DFT results

Within rVV10, C4Br2F6Te in C2/c, No. 15 is found to have a unit cell volume of 942.3 Å³ and a number of formula units Z of 4.

Within PBE+D3(BJ), CuSnO2 in P4mm, No. 99 is found to have a unit cell volume of 60.73 Å³ and a number of formula units Z of 1.

Ti2NBr in P-6m2, No. 187 was studied in PBEsol, where its unit cell volume (4 atoms) equals 52.56 Å³.

In2Ga2AlAs3P2 in Cm, No. 8 was studied in SevenNet-l3i5 (machine-learned potential), where its unit cell volume equals 492.2 Å³, its number of formula units Z equals 2 and its volume per atom equals 24.61 Å³.

Within r²SCAN, elpasolite Cs2NaYI6 is found to have a unit cell volume (Z = 4) of 1842 Å³.

Within r²SCAN, K3ScF6 in C2/m, No. 12 is found to have a unit cell volume of 346.0 Å³ and a number of formula units Z of 2.

Within rigid-ion Morse (force field), SrMg3ZnO5 in Cm is found to have a unit cell volume of 224.8 Å³ and a number of formula units Z of 2.

TaVO3F4 in P3m1, No. 156 was studied in r²SCAN, where its unit cell volume (Z = 1) equals 134.0 Å³.